FeOCl·H2O in P21 | r2SCAN+rVV10 | unit cell volume 160.6 Å³ | number of formula units Z 2
Gd3Ag2As3 in P63/mmc | PBE+U | unit cell volume (16 atoms) 372.0 Å³
La2O in P4/mmm | r²SCAN | unit cell volume 69.24 Å³ | number of formula units Z 1 | volume per atom 23.08 Å³
monoclinic KRbLaYS<sub>4</sub> in P2/m | MACE-MPA-0 (machine-learned potential) | unit cell volume 231.6 Å³ | number of formula units Z 1